* osmium oxide OsO3 (Pm-3m, no. 221): GGA-PBEsol (remark: doubtful: two programs disagree under PBEsol) cell volume (Z = 1) 52.56 Å³
* Mg2NF (R-3m, no. 166): PET-OMAD-S (machine-learned potential) cell volume (hexagonal axes, 12 atoms) 132.2 Å³, volume per atom 11.02 Å³
* Dy-Mn compound Dy6Mn23 (Fm-3m, no. 225): r²SCAN unit-cell volume (Z = 4) 2057 Å³, volume per atom 17.73 Å³
* Hf-Nb-Ru-Zn compound HfNbRuZn (I4/mmm, no. 139): optB86b-vdW unit cell volume 265.8 Å³, number of formula units Z 4
* LaY3Pt4Bi4 (Cm): PET-OMAD-S (machine-learned potential) conventional cell volume (24 atoms) 604.0 Å³
* molybdenum platinum sulfide MoPtS4 (P-3m1, no. 164): PBE+D3(BJ) conventional cell volume (12 atoms) 210.5 Å³, volume per atom 17.54 Å³
* Ba-Ag compound BaAg2 (Cmmm, no. 65): r2SCAN+rVV10 conventional cell volume (6 atoms) 173.3 Å³
* Ti3Pt2NiAl3 (P-62m): PET-OMat-S (machine-learned potential) unit cell volume 138.1 Å³, number of atoms in the cell 9, volume per atom 15.34 Å³